Formula & Space group & Functional & Remark & Result \\
\hline
In$_{4}$NaI$_{5}$ & R$\bar{3}$m & PET-OMat-S (machine-learned potential) & without LO-TO splitting & highest phonon wavenumber at q = 0 (without LO–TO splitting) 132 cm^-1 \\
ZnSeO$_{4}$ & I$\bar{4}$ & r²SCAN & - & rigidity modulus 7.7 GPa; Young's modulus of elasticity 20.1 GPa; Poisson's ratio ν 0.31; crystal density 3.45 g/cm³; incompressibility K 17.4 GPa; universal anisotropy 1.9 \\
Ru3Si & Fm-3m & PBEsol+DMFT & - & maximum long-time d-shell magnetic moment in the paramagnetic phase 0.668 μ_B; maximum short-time (τ = 0) d-shell moment 1.658 μ_B; quasiparticle mass enhancement factor m*/m$_{b}$ 1.508 \\
MnPd9Zn2 & P4/mmm & r²SCAN & - & Bader partial charge averaged over Mn sites 0.98 e; Bader partial charge averaged over Pd sites -0.24 e; Bader partial charge averaged over Zn sites 0.57 e \\